CrSeBr [P3m1]
functional: HSE06
computed lowest direct bandgap: 2.52 eV

CaNaAuGeS4 [C2, No. 5], -4.5% biaxial strain in the (010) plane
functional: HSE06
volume: 22.6 Å3/atom

RbAgBiBr6 [C2]
functional: r2SCAN+rVV10
largest magnetic moment from the spin density integrated over an atomic sphere: 0.32 Bohr magnetons

C6H8AgN3O2 [P2_1, No. 4]
functional: r2SCAN+rVV10
electron density-of-states effective mass: 4.5 m₀
effective density of states in the conduction band at 300 K: 2.4e+20 cm⁻³
energy of the next conduction band above the lowest one: 0.38 eV
valence-band hole effective mass: 3.6 m₀
density-of-states mass md* for holes: 6.0 m₀
valence band effective density of states Nv at 300 K: 3.7e+20 cm⁻³

Ba2Zn2B6O13 [P-1]
functional: r2SCAN + SOC
r²SCAN bandgap including SOC: 4.72 eV

amorphous Sn39Zn30In16Ge15 oxide
functional: r2SCAN+rVV10
remark: a learned potential made the glass
mass density: 6.005 g/cm3
tensile modulus: 100.984 GPa
average cation coordination number: 5.139
bond length (mean): 2.025 Å
formation energy relative to the pure elements: -1.712 eV atom⁻¹

MnRhPdSn [I-4m2, No. 119]
functional: r2SCAN
minimum manganese–palladium bond distance d_min: 2.74 Å
minimum manganese–rhodium bond distance d_min: 2.74 Å
minimum rhodium–tin bond distance d_min: 2.74 Å

LaAgIn2 [Cmcm, No. 63]
functional: r2SCAN
plasma frequency: 3.29 eV
vF,rms: 4.40 ×10⁵ m/s
product of electrical resistivity ρ and carrier mean free path λ: 22.9 ×10⁻¹⁶ Ω m²
minimum unscreened plasma frequency: 2.95 eV
maximum plasma energy ħω_p: 3.63 eV
ρ × λ (best axis): 18.8 ×10⁻¹⁶ Ω m²

Ag2InGaO4 [P-3m1, No. 164]
functional: HSE06
ε∞: 4.85
refractive index (RI): 2.20
optical birefringence: 0.070
reflectance R (hν < Eg): 0.141
electronic polarisability: 14.3 Å³ per formula unit

sylvanite (AgAuTe4)
functional: r2SCAN
formation energy from the elements: -0.09 eV atom⁻¹

Pb2HfZrO6 [P1], at 6 GPa
functional: HSE06
lowest zone-center optical phonon frequency (negative if imaginary): 30.65 cm-1

TlSb(CO3)2 [C2/c, No. 15]
functional: r2SCAN+rVV10
electron density-of-states effective mass: 1.0 m₀
effective density of states in the conduction band at 300 K: 2.7e+19 cm⁻³
energy of the next conduction band above the lowest one: 0.69 eV
valence-band hole effective mass: 1.6 m₀
density-of-states mass md* for holes: 3.3 m₀
valence band effective density of states Nv at 300 K: 1.5e+20 cm⁻³